Calculated properties

Task: estimate the SCAN result for CrB-type ScSi [Cmcm].
Answer: unit cell volume 144.3 Å³ and number of atoms in the cell 8

Task: estimate the GFN1-xTB (tight binding) result for Ga2Al3As4Sb [#160].
Answer: unit cell volume (hexagonal axes, 30 atoms) 703.5 Å³

Q: What does rev-vdW-DF2 give for HgSnS2 [P4/mmm]?
A: The unit cell volume (4 atoms) is 93.54 Å³.

Task: estimate the LDA result for MgO [Fm-3m].
Answer: unit cell volume 72.15 Å³ and number of formula units Z 4

Task: estimate the r²SCAN result for Ba3GeTe4 [P4/mmm].
Answer: unit cell volume 323.8 Å³ and number of formula units Z 1

Q: What does MACE-MPA-0 (machine-learned potential) give for Sc2GeTe [#194]?
A: The unit cell volume is 187.2 Å³, the number of atoms in the cell is 8 and the volume per atom is 23.40 Å³.

Task: estimate the LAK result for ZrAgSn [P63mc].
Answer: unit cell volume (6 atoms) 131.3 Å³

Q: What does PW91 give for Nb3Bi [#223]?
A: The unit cell volume (Z = 2) is 154.8 Å³.

Q: What does LDA+SOC give for MoAl8 [#139]?
A: The unit cell volume (18 atoms) is 276.1 Å³.

Q: What does r²SCAN+U give for LiMo2O6 [#2]?
A: The unit cell volume is 201.6 Å³, the number of formula units Z is 2 and the volume per atom is 11.20 Å³.

Task: estimate the r²SCAN result for LuCo5 [#191].
Answer: unit cell volume 80.31 Å³ and number of formula units Z 1

Q: What does r²SCAN give for orthorhombic tricopper germanide?
A: The unit cell volume is 99.05 Å³, the number of atoms in the cell is 8 and the volume per atom is 12.38 Å³.

Q: What does r²SCAN+rVV10 give for BaPoO3 [#167]?
A: The unit cell volume (hexagonal axes) is 503.7 Å³ and the number of formula units Z is 6.

Q: What does GGA-PBE give for Pt2NiCuAl4 [#38]?
A: The unit cell volume is 220.2 Å³ and the number of formula units Z is 2.

Q: What does r²SCAN give for K2CoBr4 [#11]?
A: The unit cell volume is 466.8 Å³ and the number of formula units Z is 2.

Task: estimate the r²SCAN result for Na2MgCl4 [#65].
Answer: unit cell volume (Z = 2) 336.6 Å³ and volume per atom 24.04 Å³

Q: What does PET-MAD-S 1.6 (machine-learned potential) give for LiRhS2 [#164]?
A: The unit cell volume (4 atoms) is 62.71 Å³.

Task: estimate the r²SCAN+rVV10 result for NaZnPS4 [#82].
Answer: unit cell volume (Z = 2) 297.5 Å³

Q: What does r²SCAN give for La6AuIn [#139]?
A: The unit cell volume is 516.6 Å³, the number of formula units Z is 2 and the volume per atom is 32.29 Å³.

Q: What does r²SCAN+rVV10 give for thallium indium sulfide-II?
A: The unit cell volume (hexagonal axes, 12 atoms) is 285.6 Å³.

Task: estimate the LAK result for gamma′-Ni3Al [Pm-3m].
Answer: unit cell volume (4 atoms) 46.04 Å³

Task: estimate the PET-OMat-S (machine-learned potential) result for Ga3O4 [Fd-3m].
Answer: unit cell volume 640.0 Å³ and number of formula units Z 8

Task: estimate the GGA-PBE result for dipotassium trimolybdate (K2Mo3O10) [#15].
Answer: unit cell volume (60 atoms) 1061 Å³

Task: estimate the r²SCAN+rVV10 result for AcBi3S6 [#11].
Answer: unit cell volume (Z = 2) 532.0 Å³